Calculated properties

Within r2SCAN, Ga<sub>2</sub>Rh<sub>2</sub>Ge [P-3m1] is found to have a Bader volume averaged over Rh sites of 17.5 Å^3, a Bader volume averaged over Ga sites of 14.2 Å^3 and a Bader volume averaged over Ge sites of 14.2 Å^3.